Simulation summary

Y3IrSi3 (C2/m) by r²SCAN -> N(E$_{F}$) 0.49 per eV per atom